Simulation summary

rock-salt GeS in Fm-3m | r2SCAN | unit cell volume (8 atoms): 157.0 Å³ | volume per atom: 19.63 Å³
GeSi4 in R3m | PET-OMAD-S (machine-learned potential) | unit cell volume (hexagonal axes): 614.5 Å³ | number of formula units Z: 6